When GaCrZrC (No. 156) is calculated with r²SCAN (remark: another spin order may be lower), the magnetic moment is 1.80 μB/formula unit. When CuS (No. 38) is calculated with GGA-PBEsol, the magnetic moment is 0.00 μB/formula unit. When PdZrHfH₂ (No. 107) is calculated with r²SCAN, the magnetic moment is 0.00 μB/formula unit. We ran r2SCAN+U+rVV10 on MnBF₅ (No. 36) and found that its magnetic moment is 0.00 μB/formula unit. We ran r²SCAN on Sn₃Ba₅ (No. 140) and found that its magnetic moment is 0.00 μB/formula unit. We ran r²SCAN on HfNiGe (Pnma) and found that its magnetic moment is 0.00 μB/formula unit. We ran LDA on MoCs₂Cl₆ (No. 225) and found that its magnetic moment is 2.00 μB/formula unit. We ran LDA on Fe2In (P-3m1) (remark: another spin order may be lower) and found that its magnetic moment is 4.35 μB/formula unit. We ran HSEsol on LiFeHfSnO6 (R3) (remark: not the ground state) and found that its magnetic moment is 5.0 μB/formula unit. We ran HSE on PtMn (P4/mmm) and found that its magnetic moment is 0.00 μB/formula unit. We ran r2SCAN+rVV10 on SnGe2Si2 (I-4) and found that its magnetic moment is 0.00 μB/formula unit. When AgBO₂ (No. 122) is calculated with r²SCAN, the magnetic moment is 0.00 μB/formula unit.